Simulation summary

Task: estimate the r²SCAN result for Ti2ZnSb3 (P-4m2).
Answer: density of states at the Fermi level 0.55 per eV per atom